Simulation summary

Crystal	Symmetry	Theory	Result
KYCuBr$_6$	C2	r²SCAN+U+rVV10	occupied Br 4p band centre relative to the VBM -1.40 eV
BeZnSn$_2$As$_4$	I$\bar{4}$	r2SCAN meta-GGA	occupied As 4s band centre relative to the VBM -11.00 eV; number of electrons in occupied 4p states per As atom 3.8; occupied As 4p band centre relative to the VBM -2.93 eV
Au$_3$SbS$_3$	R3c	r2SCAN meta-GGA	occupied S 3p band centre relative to the VBM -3.40 eV
NaCd$_2$GaTe$_4$	I$\bar{4}$2m	r²SCAN+rVV10	occupied Te 5s band centre relative to the VBM -10.60 eV; number of electrons in occupied 5p states per Te atom 4.8; occupied Te 5p band centre relative to the VBM -1.80 eV
Ba$_2$MnHfTe$_5$	Cmc2$_1$	r²SCAN+rVV10	occupied Te 5s band centre relative to the VBM -10.48 eV; number of electrons in occupied 5p states per Te atom 4.9; occupied Te 5p band centre relative to the VBM -2.06 eV
LiTl$_3$Co$_2$Cl$_8$	P$\bar{3}$m1	r²SCAN+U+rVV10	occupied Cl 3p band centre relative to the VBM -1.79 eV
BaAg$_2$SiSe$_4$	I222	r²SCAN+rVV10	occupied Se 4p band centre relative to the VBM -3.65 eV
CmH$_2$I	R$\bar{3}$m	r²SCAN+rVV10	occupied I 5p band centre relative to the VBM -2.43 eV
RbTaH$_2$Cl$_8$	P$\bar{1}$	r²SCAN+rVV10	occupied Cl 3p band centre relative to the VBM -1.52 eV
K$_3$Tl$_2$GaBr$_6$	C2/m	r²SCAN+rVV10	occupied Ga 4s band centre relative to the VBM -2.69 eV; number of electrons in occupied 4p states per Ga atom 0.8; number of electrons in occupied 4p states per Br atom 5.6; occupied Br 4p band centre relative to the VBM -1.53 eV
indium telluride chloride	P2$_1$/c	r²SCAN+rVV10	occupied Te 5p band centre relative to the VBM -1.77 eV; number of electrons in occupied 3p states per Cl atom 5.5; occupied Cl 3p band centre relative to the VBM -2.45 eV